| Crystal | Symmetry | Functional | Result |
|---|---|---|---|
| SrCuSi₃ | I4mm | r2SCAN meta-GGA | unit-cell volume 179.1 Å³; number of formula units Z 2 |
| barium ruthenate (BaRuO₃) | P2₁/m | SCAN+rVV10 | unit-cell volume (10 atoms) 137.9 Å³ |
| NiAuAgIn₂ | P3m1 | DFT (PBEsol) | unit-cell volume 92.88 Å³; number of formula units Z 1; volume per atom 18.58 Å³ |
| L10 PtZn | P4/mmm | DFT-LDA | unit-cell volume 27.08 Å³; number of atoms in the cell 2; volume per atom 13.54 Å³ |
| Ca₂Cu₅Si₃ | Ibam | r2SCAN meta-GGA | unit-cell volume (Z = 4) 640.8 Å³ |
| B19 TiPd | Pmma | CHGNet 0.3.0 (machine-learned potential) | unit-cell volume 62.52 Å³; number of formula units Z 2 |
| Au2ZnSiTe4 | I-42m | optB88-vdW | unit-cell volume 495.1 Å³; number of formula units Z 2 |
| boron monosulfide (BS) | P-3m1 | PBEsol+D3 | unit-cell volume 53.61 Å³; number of formula units Z 2 |